{"formula": "Ba4PtGa4", "sg": "P42/nmc", "xc": "r²SCAN", "energy above the convex hull [meV atom⁻¹]": 68, "cohesive energy per atom [eV/atom]": 3.36, "Fermi-level density of states [per eV per atom]": 0.24, "Sommerfeld constant without mass enhancement [mJ/(mol K²)]": 5.04, "volumetric mass density [g/cm3]": 5.80, "formation enthalpy with spin-orbit coupling [eV/atom]": -0.556}
{"formula": "Ca3HfPd4", "sg": "P4/mmm", "xc": "r²SCAN", "energy above the convex hull [meV atom⁻¹]": 20, "cohesive energy per atom [eV/atom]": 4.31, "Fermi-level density of states [per eV per atom]": 0.44, "Sommerfeld constant without mass enhancement [mJ/(mol K²)]": 8.32, "volumetric mass density [g/cm3]": 7.24, "formation enthalpy with spin-orbit coupling [eV/atom]": -0.676}
{"formula": "ThHg2Cd", "sg": "Fm-3m", "xc": "r²SCAN", "energy above the convex hull [meV atom⁻¹]": 0.0, "cohesive energy per atom [eV/atom]": 2.28, "Fermi-level density of states [per eV per atom]": 0.38, "Sommerfeld constant without mass enhancement [mJ/(mol K²)]": 3.60, "volumetric mass density [g/cm3]": 12.62, "formation enthalpy with spin-orbit coupling [eV/atom]": -0.349}
{"formula": "WFe4Al", "sg": "F-43m", "xc": "r²SCAN", "energy above the convex hull [meV atom⁻¹]": 171, "cohesive energy per atom [eV/atom]": 5.00, "Fermi-level density of states [per eV per atom]": 0.61, "Sommerfeld constant without mass enhancement [mJ/(mol K²)]": 8.64, "volumetric mass density [g/cm3]": 9.51, "formation enthalpy with spin-orbit coupling [eV/atom]": 0.045}
{"formula": "La2CoSi", "sg": "R3m", "xc": "r2SCAN+rVV10", "energy above the convex hull [meV atom⁻¹]": 75, "cohesive energy per atom [eV/atom]": 4.98, "Fermi-level density of states [per eV per atom]": 0.75, "Sommerfeld constant without mass enhancement [mJ/(mol K²)]": 7.08, "volumetric mass density [g/cm3]": 5.62}
{"formula": "SrPd2Al", "sg": "R-3m", "xc": "r²SCAN", "energy above the convex hull [meV atom⁻¹]": 26, "cohesive energy per atom [eV/atom]": 4.17, "Fermi-level density of states [per eV per atom]": 0.41, "Sommerfeld constant without mass enhancement [mJ/(mol K²)]": 3.84, "volumetric mass density [g/cm3]": 6.15}
{"formula": "PdAu2Te6", "sg": "P-31m", "xc": "r2SCAN+rVV10", "energy above the convex hull [meV atom⁻¹]": 7, "cohesive energy per atom [eV/atom]": 3.17, "Fermi-level density of states [per eV per atom]": 0.51, "Sommerfeld constant without mass enhancement [mJ/(mol K²)]": 10.89, "volumetric mass density [g/cm3]": 9.22, "formation enthalpy with spin-orbit coupling [eV/atom]": -0.154}
{"formula": "CrMnFe14", "sg": "Cmmm", "xc": "r²SCAN", "energy above the convex hull [meV atom⁻¹]": 40, "cohesive energy per atom [eV/atom]": 4.46, "Fermi-level density of states [per eV per atom]": 0.68, "Sommerfeld constant without mass enhancement [mJ/(mol K²)]": 25.4, "volumetric mass density [g/cm3]": 7.75}